Computed values

We ran DFT (PBEsol) on wurtz-stannite HgCu2SiS4 and found that its formation energy from the elements is -0.44 eV per atom. We ran r2SCAN meta-GGA on Pt3Al (Pm-3m) and found that its DOS(EF) is 0.69 per eV per atom. We ran r2SCAN shifted to the HSE06 gap with spin–orbit coupling on monoclinic Li3AtBr2 (Cc) and found that its RI (long-wavelength limit) is 1.79, its ion-clamped dielectric constant is 3.21, its refractive index at 589 nm is 1.84, its long-wavelength birefringence is 0.004, its birefringence Δn at 589 nm is 0.006 and its Abbe number Vd is 25. We ran r2SCAN+rVV10 on titanium nitride (100) on a rubidium telluride (111) substrate (remark: this method failed a lab check: work of separation) and found that its work per unit area to separate the interface into two free surfaces is 0.299 J/m². We ran r2SCAN meta-GGA on tetragonal Pt3Fe2Mo (P4/mmm) and found that its formation energy from the elements is -0.33 eV per atom. We ran r2SCAN+rVV10 with HSE06 band edges on S on Se's site in AlSiSe3 (P-31m) and found that its zero-phonon line for hole capture in charge state -2 is 1.75 eV, its Franck–Condon shift for hole capture at charge -2 is 0.55 eV, its ⟨ħω⟩ (h⁺ capture, initial q = -2) is 17 meV, its lower limit on the Huang–Rhys factor for hole capture by a center of charge -2 is 31.7, its classical hole capture barrier (q = -2) is 0.66 eV and its emission peak energy for radiative hole capture in charge state -2 is 1.20 eV. When Ca4PdPt3 (P4/mmm) is calculated with r2SCAN meta-GGA, the imaginary dielectric function ε2 (interband only) at 3 eV is 4.9 and the imaginary dielectric function ε2 (interband only) at 5 eV is 3.8. When p-type conduction in orthorhombic K4P3 (Cmcm) is calculated with r2SCAN with spin–orbit coupling (remark: The undoped crystal's own electrons and holes change the coefficient by 10 μV/K or more up to 10²¹ per cm³ at 300 K, up to 10²¹ at 600 K and up to 10²¹ at 900 K, and the second set's often at heavier doping and lower temperature too. Those values, of which some even have their sign reversed, hang on the overlap, and on giving electrons and holes the same relaxation time. r2SCAN can close a real gap. HSE06 gives these bands no gap), the S at carrier concentration 1e+20 cm⁻³ and T = 600 K is 2 μV/K and the S at carrier concentration 1e+21 cm⁻³ and T = 600 K is -2 μV/K. We ran DFT (PBEsol) on rhombohedral Zn4AgAu3 (R-3m) (at a pressure of 5 GPa) and found that its frequency of the lowest Γ-point optical mode (negative values denote imaginary frequencies) is 50.54 1/cm. When the (001) surface of Ca24Mg7PtO32 (C2/m) is calculated with r2SCAN meta-GGA, the E_surf is 0.67 J/m². When Sr2ZrIrO6 (Fm-3m) is calculated with r2SCAN meta-GGA, the DOS(EF) is 0.30 per eV per atom. We ran MS0 on tetragonal Cr3V2 (I4/mmm) (-0.5% (110) biaxial strain) and found that its V/N is 11.8 A^3/atom.